Simulation summary

Calculations on CsScCl2F2 [No. 123] with r2SCAN+rVV10 yield a formation energy per atom of -3.27 eV atom⁻¹.